pseudobrookite MgTi2O5 by DFT-r2SCAN => magnitude of CQ(Ti) 10.3 MHz, maximum titanium nuclear quadrupole resonance (NQR) frequency 2.20 MHz
ScZrZnAl (space group P4mm) by DFT-r2SCAN => lightness (L*) 80, CIELAB red-green coordinate a* 0.00, CIELAB b* 0.00, chroma C* 1
BaCdCl4 (space group I41/a) by an estimate of Ce³⁺'s light (r2SCAN+U ΔSCF and a learned potential's force constants) => predicted Stokes shift ΔS of the Ce³⁺ activator 0.13 eV, estimated bandwidth of each component of the Ce³⁺ emission doublet at 300 K 142 meV
RbPtO2 (space group Cmcm) by DFT-r2SCAN => electron occupation of the 4p subshell per rubidium atom 6.0, VBM-referenced center of mass of the occupied Rb 4p partial DOS -10.41 eV, electron occupation of the 5d subshell per platinum atom 8.0, VBM-referenced center of mass of the occupied Pt 5d partial DOS -2.84 eV, electron occupation of the 2p subshell per oxygen atom 4.9, VBM-referenced center of mass of the occupied O 2p partial DOS -3.71 eV
Zr2TiPd4As4 (space group Pm) by HSE06 with spin–orbit coupling => undoped electrical conductivity over relaxation time at 300 K 30 ×10¹⁸ per Ω m s, undoped electrical conductivity over relaxation time at 600 K 31 ×10¹⁸ per Ω m s, undoped electrical conductivity over relaxation time at 900 K 32 ×10¹⁸ per Ω m s
Zr3Ni8Al (space group R3m) by DFT-r2SCAN => E_form -0.5 eV per atom
ZnAl2S4 (space group Fd-3m), sulfur-on-zinc antisite defect (S(Zn)) by r2SCAN with HSE06 band edges => transition level ε(−1/−2) measured from the VBM 2.56 eV, transition level ε(−1/−2) measured down from the CBM 0.87 eV
BaYSe2Cl (space group P4/mmm) by DFT (LDA) => harmonic mean of the directional hole effective masses 0.451 m_0, Voigt–Reuss–Hill shear modulus 25.58 GPa, isotropic Young's modulus in the Voigt–Reuss–Hill (VRH) scheme 66.28 GPa, c11 120.0 GPa, c12 25.13 GPa
NbP2O7 (space group P21) by DFT-r2SCAN => C44 74.6 GPa, C55 29.4 GPa, C66 61.5 GPa, C15 -26.9 GPa, C25 -37.2 GPa, C35 -23.7 GPa
Cu3PSe4 (space group Pmn21), +3% uniaxial strain along [100] by DFT-r2SCAN => longest P–neighbour distance in the first coordination sphere 2.292 Å, mean ε_trans -0.869 %
Cs3NaMo2O8 (space group P-3m1) by r2SCAN with spin–orbit coupling => hole-band spin splitting 0.00 meV, valence-band spin-splitting coefficient α 0.00 eV Å, conduction-band spin splitting 0.00 meV, conduction-band spin-splitting coefficient α 0.00 eV Å
In3AlNP3 (space group Cm), [001]–[010] shear strain: +1.8% by DFT-PBEsol => lowest zone-center optical phonon frequency (negative if imaginary) 53.30 1/cm